Calculated properties

| formula | symmetry | method | exfoliation energy (E_exf) [meV/Å^2] | energy per atom required to isolate a layer from the bulk [meV/atom] | single-layer electronic density of states at the Fermi energy [per eV per atom] | monolayer work function [eV] | monolayer thickness t (top to bottom atomic plane) [Å] |
|---|---|---|---|---|---|---|---|
| IrCa2B | R3m | r2SCAN+rVV10 | 84.8 | 245 | 0.66 | 3.73 | 4.12 |
| ZnRhBa2 | R3m | r2SCAN+rVV10 | 34.6 | 147 | 0.96 | 2.82 | 4.11 |